Compound	Space group	Method	Result
triclinic Hf5O13Sc2	#1	PBE	conventional cell volume (Z = 1) 231.0 Å³
monoclinic B2Ba2CoO6	#12	PBE+U	volume of the conventional unit cell (Z = 2) 286.4 Å³; volume per atom 13.02 Å³
triclinic O6Sc2VZn	#1	r2SCAN+U	volume of the conventional unit cell (10 atoms) 109.5 Å³; volume per atom 10.95 Å³
tetragonal Fe2PtSn	#139	r2SCAN	unit cell volume (Z = 2) 122.9 Å³
tetragonal CoFe3Mn2	#123	SevenNet-l3i5 (machine-learned potential)	unit cell volume (Z = 1) 65.01 Å³
tetragonal Pd2Ta3Zn	#99	MACE-MPA-0 (machine-learned potential)	unit cell volume (6 atoms) 97.88 Å³; volume per atom 16.31 Å³
orthorhombic BeCd2SeTe3Zn	#38	PBEsol+U	volume of the unit cell (Z = 2) 442.2 Å³
O3-type CrNaS2	-	r2SCAN	volume of the unit cell (hexagonal axes, 12 atoms) 214.3 Å³
Ta2NbTe6	C2/m	PBEsol	unit cell volume 459.2 Å³; number of formula units Z 2
orthorhombic Ge6NiY2	#38	PBEsol	unit cell volume 335.6 Å³; number of formula units Z 2
Ba2CdS3	Pnma	PET-MAD-S 1.6 (machine-learned potential)	cell volume V 682.2 Å³; number of atoms in the cell 24
bismuthinite (Bi2S3)	#62	r2SCAN+D3(BJ)	cell volume (Z = 4) 500.5 Å³
rhombohedral MgPb3S5Sn	#160	PBEsol	volume of the unit cell (hexagonal axes, Z = 3) 709.5 Å³
scheelite-type AgO4Tc	-	r2SCAN	volume of the conventional unit cell 324.5 Å³; number of formula units Z 4
orthorhombic PdSi2Ta2	#71	PBEsol	cell volume V (Z = 2) 148.6 Å³
HgCd3STe3	R3m	LDA	unit-cell volume (hexagonal axes, 24 atoms) 749.4 Å³; volume per atom 31.23 Å³
NaSrPt	Pnma	PBEsol	unit cell volume (12 atoms) 301.2 Å³
MgBe2P2	P-3m1	SevenNet-l3i5 (machine-learned potential)	unit cell volume 71.81 Å³; number of atoms in the cell 5
rhombohedral BiKO6Zr2	#146	r2SCAN	cell volume (hexagonal axes, Z = 3) 431.0 Å³; volume per atom 14.37 Å³
orthorhombic AuSn5	#65	r2SCAN	unit-cell volume (Z = 2) 308.5 Å³; volume per atom 25.71 Å³
monoclinic AlGa3P3Sb	#6	MS-PBEl	volume of the conventional unit cell 180.7 Å³; number of formula units Z 1; volume per atom 22.58 Å³
orthorhombic Al2As2Ga2PSb	#42	GFN1-xTB (tight binding)	conventional cell volume 750.2 Å³; number of formula units Z 4; volume per atom 23.44 Å³
Nb2Ru2CN	Pm	PET-OMat-S (machine-learned potential)	unit cell volume 74.87 Å³; number of atoms in the cell 6
TiHfNbC3	Imm2	PET-OMAD-S (machine-learned potential)	cell volume V 132.7 Å³; number of formula units Z 2
Ag2Se2O7	P-1	r2SCAN	cell volume (22 atoms) 314.4 Å³; volume per atom 14.29 Å³
VSi2	Pnma	LDA	volume of the unit cell (12 atoms) 155.9 Å³; volume per atom 12.99 Å³
monoclinic C18H10F2N2O4	#14	r2SCAN+rVV10	volume of the conventional unit cell (Z = 2) 693.4 Å³
hexagonal BaTl3	#194	revTPSS	unit-cell volume (8 atoms) 257.5 Å³
inverse spinel Mg2O4Sn	#74	r2SCAN+rVV10	unit cell volume (28 atoms) 320.6 Å³
monoclinic Cl4H2Sn2	#14	r2SCAN+D3(BJ)	volume of the conventional unit cell 403.6 Å³; number of formula units Z 2
LiBaAs	P-6m2	PET-MAD-S 1.6 (machine-learned potential)	unit cell volume 81.79 Å³; number of atoms in the cell 3
tetragonal BiGaO2Te	#107	PBE	volume of the unit cell (10 atoms) 181.3 Å³